Computed values

1. GaLiNiSr (space group No. 160): DFT (r2SCAN) density of states within about 0.2 eV of the Fermi level 0.636 states/eV per atom, mean Fermi velocity 4.156 10⁵ m/s
2. AlC2CrTi4 (space group No. 187), (11-20) facet, 4.5 Å film: DFT (r2SCAN) density of states within about 0.2 eV of the Fermi level 0.647 states/eV per atom, spin polarisation near the Fermi level 13.11 %
3. MoNiO3 (space group No. 148), -2% biaxial strain in the (0001) plane: DFT (r2SCAN) density of states within about 0.2 eV of the Fermi level 0.271 states/eV per atom, spin polarisation near the Fermi level 79.43 %, largest spin moment on one atom 1.469 μB, energy relative to the unstrained cell 8.515 meV/atom, mean in-plane stress, positive in tension -6.975 GPa
4. Sn3Si7 (space group I-4m2), -1.5% biaxial strain in the (001) plane, other dimensions held: HSE12s density of states within about 0.2 eV of the Fermi level 0.087 states/eV per atom, energy relative to the unstrained cell 6.323 meV/atom, mean in-plane stress, positive in tension -2.905 GPa
5. Hf2TeSe (space group P-6m2): DFT-PBEsol density of states within about 0.2 eV of the Fermi level 0.306 states/eV per atom, mean Fermi velocity 4.333 10⁵ m/s
6. AgCl, (001)-oriented film, about 8 Å thick, with Rb for the outermost Ag: DFT (LDA) density of states within about 0.2 eV of the Fermi level 0.109 states/eV per atom
7. OsV2 (space group No. 164), on the lattice of Nb2Os: WC density of states within about 0.2 eV of the Fermi level 0.757 states/eV per atom
8. CFe2Ge2ScY (space group No. 8), (010) facet, 3.9 Å film: DFT (r2SCAN) density of states within about 0.2 eV of the Fermi level 0.596 states/eV per atom
9. 1T-S2Ta, +1% uniaxial strain along [11-20]: r2SCAN+D3(BJ) density of states within about 0.2 eV of the Fermi level 0.516 states/eV per atom, mean Fermi velocity 5.248 10⁵ m/s, energy relative to the unstrained cell 0.904 meV/atom, uniaxial stress, positive in tension 1.524 GPa
10. GeSi4Sn3 (space group No. 35), +1.5% biaxial strain in the (001) plane: DFT-PBEsol density of states within about 0.2 eV of the Fermi level 0.036 states/eV per atom, energy relative to the unstrained cell 3.706 meV/atom, mean in-plane stress, positive in tension 1.544 GPa
11. Pd5PbP (space group P4/mmm): DFT (r2SCAN) density of states within about 0.2 eV of the Fermi level 0.399 states/eV per atom
12. CHf2In (space group No. 166): LDA (VWN) density of states within about 0.2 eV of the Fermi level 0.246 states/eV per atom, mean Fermi velocity 6.132 10⁵ m/s
13. RuSi (space group No. 59): DFT (r2SCAN) density of states within about 0.2 eV of the Fermi level 0.451 states/eV per atom, mean Fermi velocity 4.045 10⁵ m/s
14. Co4NiSc5 (space group No. 123), +1.6% uniaxial strain along [100]: DFT (LDA) density of states within about 0.2 eV of the Fermi level 0.677 states/eV per atom, largest spin moment on one atom 0.039 μB
15. B2CoNi (space group No. 38): BEEF-vdW density of states within about 0.2 eV of the Fermi level 0.529 states/eV per atom, mean Fermi velocity 3.211 10⁵ m/s, Drude plasma energy (mean over directions) 4.742 eV, resistivity times mean free path, ρλ (mean over directions) 8.230 10⁻¹⁶ Ω m²
16. Bi2Cd4O (space group No. 139): HSEsol density of states within about 0.2 eV of the Fermi level 0.206 states/eV per atom